Simulation summary

At the r2SCAN meta-GGA level, CsCl-type RhIn [Pm-3m] shows a net magnetization of 0.00 μB per atom. At the r2SCAN+rVV10 level, NaRh2As2 [Pnma] shows a net magnetization of 0.00 μB per atom. At the DFT (PBE) level, LiMnNiSn [F-43m] shows a net magnetization of 1.01 μB per atom. At the r2SCAN+rVV10 level, CaIn2As2 [P63/mmc] shows a net magnetization of 0.00 μB per atom. According to HSE06 hybrid DFT, HgAsO3 [P-31m] has a net magnetization of 0.00 μB per atom. At the DFT (PBE) level, Ta2WB2 [Cmmm] shows a net magnetization of 0.00 μB per atom. According to r2SCAN+rVV10, LiRhF4 [P21/c] has a net magnetization of 0.00 μB per atom. According to r2SCAN+D4, chlorine cyanide [Pmmn] has a net magnetization of 0.00 μB per atom.